DFT results

Compound & Symmetry & Theory & Mean interband ε″ (800–2500 nm) \\
\hline
Cu$_3$Au$_{12}$In & P4/mmm, No. 123 & r2SCAN & 24 \\
Ca3PdGa3Si2 & P-62m & r2SCAN & 23 \\
Ba2IrPdGe & P4/nmm & r2SCAN & 17 \\
La$_3$Cu$_4$Sn$_2$Ge$_2$ & Immm, No. 71 & r2SCAN & 19 \\
La$_2$Pt$_4$Ga$_5$ & Fmmm, No. 69 & r2SCAN & 35 \\
La2MgNi3Ge4 & P-4m2 & r2SCAN & 24 \\
ZrAl$_2$Ge & I4/mmm, No. 139 & r2SCAN & 24 \\
VRuB & P-62m & r2SCAN & 31 \\
Zr3Ir2CuZnGa2 & Amm2 & r2SCAN & 35 \\
VRuRhGe & I-4m2 & r2SCAN & 29 \\
Y$_3$Pt$_{12}$Ga & P4/mmm, No. 123 & r2SCAN & 34 \\
Ti$_5$Ru$_4$Ga & P4/mmm, No. 123 & r2SCAN & 35 \\